We ran r²SCAN+U on Ca₃MnO₄ (C2/m, monoclinic) and found that its nearest neighbours (Mn–O) is 2.30 Å and its nearest neighbours (Ca–O) is 2.33 Å.
We ran r²SCAN+rVV10 on SrPbTe₂ (R3̄m, rhombohedral) and found that its nearest neighbours (Pb–Te) is 3.27 Å and its nearest neighbours (Sr–Te) is 3.32 Å.
We ran r²SCAN+rVV10 on CsHfS₃ (C2/c, monoclinic) and found that its nearest neighbours (S–S) is 2.11 Å, its nearest neighbours (Hf–S) is 2.41 Å and its nearest neighbours (Cs–S) is 3.34 Å.
We ran r²SCAN+rVV10 on Sr₅Sn₂Te₂ (Cmce, orthorhombic) and found that its nearest neighbours (Sn–Sn) is 2.99 Å, its nearest neighbours (Sr–Te) is 3.40 Å and its nearest neighbours (Sr–Sn) is 3.43 Å.
We ran r²SCAN on PdCuSn₂ (P3̄m1, trigonal) and found that its nearest neighbours (Pd–Cu) is 2.66 Å and its nearest neighbours (Cu–Sn) is 2.69 Å.
We ran r²SCAN on Ba3Pd4Ge4 (Immm) and found that its nearest neighbours (Ge–Ge) is 2.46 Å, its nearest neighbours (Pd–Ge) is 2.54 Å, its nearest neighbours (Ba–Ge) is 3.39 Å and its nearest neighbours (Ba–Pd) is 3.39 Å.
We ran r²SCAN on LaSc₃Co (Pm3̄m, cubic) and found that its nearest neighbours (Sc–Co) is 2.49 Å and its nearest neighbours (La–Sc) is 3.52 Å.
We ran r²SCAN+rVV10 on C₁₄H₁₅N₃O₄S (P1̄, triclinic) and found that its nearest neighbours (C–S) is 1.68 Å.
We ran r²SCAN on Mn₃CoP₄ (Pm, monoclinic) and found that its nearest neighbours (Mn–P) is 2.21 Å and its nearest neighbours (Co–P) is 2.24 Å.
When ScZnAl₂ (Cmcm, orthorhombic) is calculated with r²SCAN, the nearest neighbours (Al–Al) is 2.74 Å, the nearest neighbours (Zn–Al) is 2.78 Å and the nearest neighbours (Sc–Zn) is 2.87 Å.
When Rh₂In₂Ga (Immm, orthorhombic) is calculated with r²SCAN, the nearest neighbours (Rh–Ga) is 2.44 Å and the nearest neighbours (Rh–In) is 2.82 Å.
We ran r²SCAN on La₃Mo₄O₁₆F (P1̄, triclinic) and found that its nearest neighbours (Mo–O) is 1.74 Å, its nearest neighbours (La–O) is 2.41 Å and its nearest neighbours (La–F) is 2.44 Å.
We ran r²SCAN+rVV10 on C₁₀H₁₀BrF₆N₂P (P2₁/c, monoclinic) and found that its nearest neighbours (C–H) is 1.08 Å, its nearest neighbours (C–N) is 1.34 Å, its nearest neighbours (P–F) is 1.62 Å and its nearest neighbours (N–Br) is 2.10 Å.
When RbKTe₅ (Cm, monoclinic) is calculated with r²SCAN+rVV10, the nearest neighbours (Te–Te) is 2.81 Å, the nearest neighbours (K–Te) is 3.62 Å and the nearest neighbours (Rb–Te) is 3.64 Å.
When LaPtCuSn₂ (P2₁/m, monoclinic) is calculated with r²SCAN, the nearest neighbours (Cu–Sn) is 2.60 Å, the nearest neighbours (Pt–Sn) is 2.65 Å and the nearest neighbours (La–Cu) is 3.28 Å.
When C₈H₁₀N₄O₂ (P2₁/c, monoclinic) is calculated with r²SCAN+rVV10, the nearest neighbours (H–O) is 0.99 Å, the nearest neighbours (H–N) is 1.01 Å, the nearest neighbours (C–H) is 1.08 Å, the nearest neighbours (C–N) is 1.30 Å and the nearest neighbours (C–C) is 1.38 Å.